Simulation summary

[DFT (r2SCAN)] La2SiO4Se (100) surface in Pbcm, top layer Se, then La: perpendicular relaxation of the outermost selenium atoms away from the slab's central plane = -0.41 Å
[r2SCAN+rVV10 with dielectric-dependent hybrid r2SCAN band edges] I-42d ZnGeP2(101) on I-42d CuInS2(101), fit 2 (remark: this method missed its lab check): valence band step from the substrate to the film = 0.27 eV, conduction band step from the substrate to the film = 0.99 eV
[DFT (r2SCAN)] Ba2Pt6SnP in C2/m: principal EFG component V_zz at the P site = 1.79 ×10²¹ V/m², η_Q(P) = 0.57
[DFT (r2SCAN)] In5Sn (10-10) surface in R32, 8.2 Å thick layer (remark: doubtful: it includes the strain energy of another functional's geometry): surface energy γ = 0.3 J/m2
[DFT-PBEsol] Pd3Ag2Sn in P2/m, Zn_Pd center (next to 6 Ag, 4 Pd and 2 Sn), 1/12 substitution: substitution energy = 0.4 eV
[DFT-PBEsol] CaLu2SbN in P4/mmm: lowest zone-center optical phonon frequency (negative if imaginary) = 84.35 1/cm
[DFT (r2SCAN)] CuBe2GaSe4 in I-42m (remark: signs depend on the cell's orientation): piezoelectric strain constant d14 = -3.4 pC/N, piezoelectric strain constant d36 = -1.9 pC/N
[an optimally tuned hybrid with spin-orbit coupling] gahnite (zinc aluminate), using the r²SCAN-relaxed structure: computed band gap E_g = 7.5 eV
[r2SCAN+rVV10] Er2GaS (111) surface in Cmcm: work function = 3.4 eV
[DFT (r2SCAN)] CaLa2Ni2Pt7 in R-3m: size of the spin moment per nickel atom with spin-orbit interaction included = 0.63 μB
[DFT (r2SCAN)] Nb2Pt9Ag in P4/mmm: DOS at the Fermi level (SOC included) = 0.45 per eV per atom
[r2SCAN+SOC] Sc4Co3Au in P4/mmm: m_orb(Au) for M ∥ c = 0.023 μB
[r2SCAN+rVV10] Zr0.57Hf0.33Nb0.1Ox glass (remark: a learned potential made the glass): harmonic specific heat at 500 K = 0.444 J g⁻¹ K⁻¹, harmonic specific heat at 600 K = 0.459 J g⁻¹ K⁻¹
[DFT-PBEsol] Ta2Nb3 in I4/mmm: lowest zone-center optical phonon frequency (negative if imaginary) = 59.37 1/cm
[DFT (r2SCAN)] CsVO(SO4)2 in P21/c: bulk/shear modulus ratio = 1.81, longitudinal sound velocity = 3.66 km s⁻¹, transverse acoustic velocity = 2.06 km s⁻¹, mean sound speed = 2.30 km s⁻¹, Θ_D = 273 K, theoretical minimum κ_L = 0.69 W/(m·K)
[DFT (r2SCAN)] Sc11Si10 in I4/mmm: resistivity × MFP, worst axis = 62.2 ×10⁻¹⁶ Ω m²
[DFT-PBEsol] Y2CoPtC in P4/mmm: C33 = 393.1 GPa, C44 = 37.96 GPa, Drude ħω_p (rms average over x, y and z) = 5.016 eV, in-plane Drude plasma frequency = 3.959 eV, c-axis Drude plasma frequency = 6.643 eV, ρ × λ (directional average) = 11.84 10⁻¹⁶ Ω m²
[DFT (r2SCAN)] Sc2ZnSnN4 in Pm: CBM effective mass = 0.20 mₑ
[DFT (r2SCAN)] La6Ti3S14 in P3: bulk/shear modulus ratio = 2.19, longitudinal sound velocity = 4.84 km s⁻¹, transverse acoustic velocity = 2.58 km s⁻¹, mean sound speed = 2.88 km s⁻¹, Θ_D = 298 K, theoretical minimum κ_L = 0.67 W/(m·K)
[r2SCAN+rVV10 with HSE06 band edges] F-43m ZnS(110) on I4/mmm Rb2CaH4(001): valence band step from the substrate to the film = -0.620 eV, conduction band step from the substrate to the film = -1.64 eV
[SevenNet-l3i5 (machine-learned potential)] Cs2AuI in Fm-3m: lowest zone-center optical phonon frequency (negative if imaginary) = 30.66 1/cm
[r2SCAN+rVV10] Cd4Te3S in Pmm2: bulk/shear modulus ratio = 3.29, longitudinal sound velocity = 3.41 km s⁻¹, transverse acoustic velocity = 1.58 km s⁻¹, mean sound speed = 1.78 km s⁻¹, Θ_D = 167 K, theoretical minimum κ_L = 0.36 W/(m·K)
[r2SCAN+rVV10 shifted to the HSE06 gap] Rb3KCaCl6 in R-3c: E_onset (direct absorption, α = 1/μm) = 6.59 eV, computed onset energy in excess of the band gap E_g = 0.03 eV, E_onset (direct absorption, α = 10/μm) = 7.42 eV, direct absorption coefficient at 589 nm = 0.00 per μm, limiting efficiency of a 0.5-micrometre-thick solar cell based on the direct absorption spectrum = 0.0 %
[DFT (r2SCAN)] Zr4NbNi5Sn5 in R3m: average net Bader charge per Zr atom = 1.55 e, average net Bader charge per Nb atom = 1.13 e, average net Bader charge per Ni atom = -1.10 e, average net Bader charge per Sn atom = -0.37 e